Calculated properties

1. MgNiMn3O8 (R-3m): HSE06 (remark: without scattering by spins) BTE-calculated a-axis lattice thermal conductivity κL at T = 300 K at the HSE06 level 20.78 W/mK, HSE06-BTE κl ∥ b at 300 K 20.78 W/mK, κL along c at 300 K (HSE06, phonon BTE) 9.01 W/mK, orientation-averaged phonon thermal conductivity at 300 K excluding phonon-isotope scattering (BTE with the HSE06 hybrid functional) 17.08 W/mK, phonon thermal conductivity in the direction of highest conductivity at 300 K from HSE06 Boltzmann transport calculations 20.78 W/mK
2. Hf2 Li1 N3 (Cmcm, orthorhombic): HSE06 BTE-calculated a-axis lattice thermal conductivity κL at T = 300 K at the HSE06 level 12.59 W/mK, HSE06-BTE κl ∥ b at 300 K 11.27 W/mK, κL along c at 300 K (HSE06, phonon BTE) 24.62 W/mK, phonon MFP at 50% of cumulative κL at 300 K from the HSE06 Boltzmann transport equation 97.7 nm, orientation-averaged phonon thermal conductivity at 300 K excluding phonon-isotope scattering (BTE with the HSE06 hybrid functional) 16.27 W/mK, τ_4ph⁻¹/τ_tot⁻¹ for heat-carrying phonons at T = 300 K (HSE06, Boltzmann equation) 7.4 %
3. Ca1 Cr1 O6 Te1 (Cc, monoclinic): HSE06 (remark: without scattering by spins) BTE-calculated a-axis lattice thermal conductivity κL at T = 300 K at the HSE06 level 6.69 W/mK, HSE06-BTE κl ∥ b at 300 K 6.25 W/mK, κL along c at 300 K (HSE06, phonon BTE) 2.82 W/mK, orientation-averaged phonon thermal conductivity at 300 K excluding phonon-isotope scattering (BTE with the HSE06 hybrid functional) 5.30 W/mK, phonon thermal conductivity in the direction of highest conductivity at 300 K from HSE06 Boltzmann transport calculations 6.69 W/mK
4. Cu1 O2 Tm1 (R-3m, rhombohedral): HSE06 BTE-calculated a-axis lattice thermal conductivity κL at T = 300 K at the HSE06 level 22.54 W/mK, HSE06-BTE κl ∥ b at 300 K 22.54 W/mK, κL along c at 300 K (HSE06, phonon BTE) 33.96 W/mK, phonon MFP at 50% of cumulative κL at 300 K from the HSE06 Boltzmann transport equation 197.4 nm, orientation-averaged phonon thermal conductivity at 300 K excluding phonon-isotope scattering (BTE with the HSE06 hybrid functional) 26.69 W/mK, τ_4ph⁻¹/τ_tot⁻¹ for heat-carrying phonons at T = 300 K (HSE06, Boltzmann equation) 9.0 %
5. orthorhombic Gd2TiO5: HSE06 (remark: without scattering by spins) BTE-calculated a-axis lattice thermal conductivity κL at T = 300 K at the HSE06 level 4.86 W/mK, HSE06-BTE κl ∥ b at 300 K 8.58 W/mK, κL along c at 300 K (HSE06, phonon BTE) 5.20 W/mK, orientation-averaged phonon thermal conductivity at 300 K excluding phonon-isotope scattering (BTE with the HSE06 hybrid functional) 6.25 W/mK, phonon thermal conductivity in the direction of highest conductivity at 300 K from HSE06 Boltzmann transport calculations 8.58 W/mK